Calculated properties

Crystal & Symmetry & Functional & Magnetic moment per atom [μB/atom] \\
\hline
MnLiTe$_{2}$ & P3$_{1}$21 & DFT-r2SCAN & 1.0 \\